When Bi2 La1 Li3 (P-3m1) is calculated with DFT-HSE06, the calculated direct gap Eg^dir is 1.08 eV.